Bi3O4Cl [C2/c] by r2SCAN0 => formation energy -1.27 eV per atom
TiNbC₂ [No. 166] by r2SCAN meta-GGA => resistivity from phonons at 300 K (in the basal plane) 19.59 μΩ cm, resistivity from phonons at 300 K (along c) 18.60 μΩ cm, electron-phonon coupling constant λ 0.585, electrons' mean free path at 300 K 5.372 nm